Simulation summary

AMSET (on r2SCAN's bands) gives AgBiP2Se6 (space group #148) a μ_e in the photodiode of 9.4 cm²/(V s) and a photodiode hole mobility μ_h of 4.1 cm²/(V s).